First-principles data

With PET-OMat-S (machine-learned potential), we obtain for Ge2TaZn (space group P4/nmm) a cell volume (Z = 2) of 131.5 Å³.
With r2SCAN meta-GGA, we obtain for HfN4W2 (space group Pbcn) a cell volume (28 atoms) of 314.4 Å³.
Calculations on Mg2S4TeZn3 (space group R3m) with r2SCAN meta-GGA yield a cell volume (hexagonal axes) of 677.8 Å³ and a number of atoms in the cell of 30.
With r2SCAN meta-GGA, we obtain for AlInS8W2 (space group Cm) a cell volume of 483.6 Å³, a number of formula units Z of 2 and a volume per atom of 20.15 Å³.
Calculations on Se3Sr2 (space group P-1) with DFT-LDA yield a cell volume (5 atoms) of 139.8 Å³.
With DFT (PBEsol), we obtain for Ta2Zr (space group Fd-3m) a cell volume of 472.0 Å³ and a number of formula units Z of 8.
With r²SCAN+rVV10, we obtain for Y4TiF16 (space group P21) a cell volume (84 atoms) of 1107 Å³.
With r2SCAN meta-GGA, we obtain for Na2AcAlH8 (space group P2/m) a cell volume of 139.2 Å³, a number of formula units Z of 1 and a volume per atom of 11.60 Å³.
Calculations on ZnS (space group R3m) with r2SCAN meta-GGA yield a cell volume (hexagonal axes) of 469.8 Å³ and a number of formula units Z of 12.
Calculations on CaLaZr2O6 (space group R32) with r2SCAN meta-GGA yield a cell volume (hexagonal axes, 30 atoms) of 409.4 Å³.
With optPBE-vdW, we obtain for HfS2Se3TeV2 (space group Cm) a cell volume of 411.3 Å³ and a number of formula units Z of 2.
With DFT (PBEsol), we obtain for BaRuO3 (barium ruthenium trioxide) (space group P63mc) a cell volume (10 atoms) of 142.3 Å³.
With PET-OMAD-S (machine-learned potential), we obtain for Sc4SbTe4 (space group C2/m) a cell volume (Z = 2) of 480.8 Å³.
With GAM, we obtain for Ag4S6SeTe (space group P1) a cell volume (12 atoms) of 316.8 Å³ and a volume per atom of 26.40 Å³.
Calculations on wurtzite cadmium(II) telluride with r²SCAN+rVV10 yield a cell volume of 138.6 Å³ and a number of atoms in the cell of 4.
With rev-vdW-DF2, we obtain for PbTiCO (space group P3m1) a cell volume (Z = 1) of 65.35 Å³.